DFT-r2SCAN gives KLiS (P4/nmm) (at 600 K) a lattice contribution to the thermal conductivity along a within one grain of size 100 nm of 1.6 W/m·K, a single-grain lattice thermal conductivity κ_l (b axis, 100 nm grain) of 1.6 W/m·K and a single-grain lattice thermal conductivity κ_l (c axis, 100 nm grain) of 0.92 W/m·K. DFT-PBEsol predicts that Y2Co3Rh (R-3m, no. 166) (remark: not the ground state) has a speed of sound (longitudinal, polycrystalline) of 4.605 km s⁻¹, a transverse elastic wave velocity in the polycrystal of 2.343 km s⁻¹ and a Θ_D (elastic) of 315.2 K. r²SCAN+rVV10 gives Pb6PoS5 (C2/m, no. 12) an enthalpy of formation of -0.58 eV atom⁻¹. DFT-r2SCAN predicts that AgZnF5 (C2/c, no. 15) has an E_hull of 77 meV/atom, an atomisation energy per atom of 2.96 eV atom⁻¹ and a calculated density of 4.41 g cm⁻³. r²SCAN+rVV10 gives BaLaRh (R-3m) a CIELAB lightness of 72, an a* coordinate in CIELAB color space of 1, a b* of -3 and a chroma (C*_ab) of 4. DFT-r2SCAN predicts that NbMn4Zn (F-43m, no. 216) has a Nb 4d projected DOS at the Fermi level (states/eV per Nb atom) of 0.56, a Mn 3d projected DOS at the Fermi level (states/eV per Mn atom) of 0.51 and a Zn 3d projected DOS at the Fermi level (states/eV per Zn atom) of 0.013. vdW-DF2 gives GeC (P63/mmc, no. 194) (under uniaxial strain of -3.6% in the [0001] direction) a computed energy gap of 0.42 eV. DFT-r2SCAN gives LaPd3Sn2 (C2/m, no. 12) a mean Bader basin volume V_Bader of La of 22.8 Å³, a mean Bader basin volume V_Bader of Pd of 20.9 Å³ and a mean Bader basin volume V_Bader of Sn of 21.0 Å³. DFT-r2SCAN predicts that La4Ni5Cu2 (P2/m, no. 10) has an average Bader charge of La of 1.27 e, an average Bader charge of Ni of -0.76 e and an average Bader charge of Cu of -0.65 e. DFT-r2SCAN gives rock-salt MnSe a single-axis rms displacement u_rms (Mn, 0 K) of 0.053 angstrom and a single-axis rms displacement u_rms (Se, 0 K) of 0.043 angstrom. r²SCAN+U predicts that AcFeSbO6 (P-31c, no. 163) has a cell volume per atom of 14.1 Å³ per atom. DFT-HSE06 predicts that the (010) surface plane of Ba2ZnSb2 (Ibam, no. 72) (Ba-terminated, with Sb beneath, from the bulk band edges) has a surface electron affinity χ of 2.30 eV. DFT-r2SCAN predicts that Ba3Al2N4 (Pnna, no. 52) has a stiffness matrix element C44 of 26.0 GPa, a stiffness matrix element C55 of 29.9 GPa and a stiffness matrix element C66 of 24.7 GPa. DFT-HSE06 gives CuMg2GaSe4 (I-42m, no. 121) an optical dielectric constant of 5.61, a refractive index of 2.37, a refractive index anisotropy (Δn) of 0.062, a reflectance in the transparent region below the gap of 0.165 and an electronic polarizability volume of 27.8 Å³ per formula unit. DFT-r2SCAN gives Rb3ScCr2S6 (C2/m, no. 12) a magnetisation μ_0M of 0.26 T. r²SCAN+rVV10 gives SrAu3Bi3 (P63/m, no. 176) a ratio of absorption cross-section to particle volume for a small sphere suspended in water at wavelengths of 400 to 700 nm of 14 μm²/μm³ and a ratio of absorption cross-section to particle volume for a small sphere suspended in water at wavelengths of 700 to 1350 nm of 4.5 μm²/μm³. DFT-r2SCAN predicts that FeTh2S5 (C2/c, no. 15) (300 K) has a cubic-to-harmonic force ratio in percent at classical thermal displacements of 16, a percentage contribution of four-phonon processes to the scattering of heat-carrying phonons of 5 and an off-diagonal contribution to lattice thermal conductivity in percent of 12. r²SCAN+rVV10 predicts that C4H9CaCl2N3O11 (P-1) has a nearest-neighbour Ca–O distance of 2.31 angstrom. DFT-r2SCAN predicts that Ag4Ir6O19 (Imm2, no. 44) has a calculated density of 7.79 g cm⁻³ and an atomisation energy per atom of 4.30 eV atom⁻¹. DFT-r2SCAN gives Ga2GeSe (I-42d, no. 122) an electron effective mass in the ab plane of 0.061 m_0 and an electron effective mass along c of 0.062 m_0. PET-OMAD-S (machine-learned potential) predicts that Nb6Pt3CuNi2 (C2/m, no. 12) (at 5 GPa) has a lowest zone-centre optic mode frequency (negative when imaginary) of 86.91 cm^-1. DFT-PBEsol gives Ag2MnSiS3Se (Cm, no. 8) a bulk modulus B of 65 GPa. DFT-r2SCAN predicts that the (103) surface plane of YMnSi (P4/nmm, no. 129) (Si-terminated, with Y (out of YMn), Mn (out of YMn) and Si beneath) has an electron work function of 3.49 eV. DFT-HSE06 predicts that Co2PdSiO4 (Fmm2, no. 42) (biaxial ε_∥ = +3%, (001) plane) has a largest local spin magnetic moment μ_spin of 2.648 μB. r²SCAN+SOC predicts that Y substituting for Sc (site 2 of 2) in Sc8GeAs5 (I-4) (1 in 16) has a DOS within ~0.4 eV of E_F of 0.857 states/eV per atom. r²SCAN with HSE06 band edges gives the point defect W_{i} in YWN3 (C2/c, no. 15) (remark: further charges may be stable) a (6+/4+) transition level below the conduction band of 2.54 eV, a (4+/3+) transition level above the valence band of 1.09 eV, a (4+/3+) transition level below the conduction band of 2.28 eV, a (3+/2+) triple donor level above the valence band of 1.81 eV and a (3+/2+) triple donor level below the conduction band of 1.57 eV. DFT-r2SCAN predicts that TiVCAs (P-6m2, no. 187) has an As 4s electron count per atom (filled states) of 1.6, a normalized first moment of the occupied As 4s projected density of states about E_F of -11.56 eV, an As 4p electron count per atom (filled states) of 3.7 and a normalized first moment of the occupied As 4p projected density of states about E_F of -3.75 eV. r²SCAN+U+rVV10 gives Mn2SnSiO6 (I212121) a highest magnetic moment on any atom of 4.26 μB, a magnetisation μ_0M of 0.00 T and an E(lowest non-FM order) − E(FM) of -13 meV per magnetic atom. r²SCAN+rVV10 predicts that CsCeFeS3 (P21/m, no. 11) has an E_hull of 54 meV/atom, an atomisation energy per atom of 4.80 eV atom⁻¹ and a calculated density of 4.00 g cm⁻³. DFT-r2SCAN predicts that TaCrAlC (P63mc, no. 186) has a N(E_F) of 0.34 per eV per atom. r²SCAN+rVV10 predicts that Hf2ZrS3Te3 (P3m1, no. 156) has a bulk modulus B of 31 GPa. DFT-r2SCAN predicts that CaLaPd8B2 (P6/mmm, no. 191) has an EFG V_zz (Ca) of 2.75 ×10²¹ V/m², an asymmetry parameter of the electric field gradient at Ca of 0.00, an absolute value of the nuclear quadrupole coupling constant of calcium of 2.71 MHz, a highest Ca NQR frequency of 0.581 MHz, an EFG V_zz (La) of 11.7 ×10²¹ V/m² and an asymmetry parameter of the electric field gradient at La of 0.00.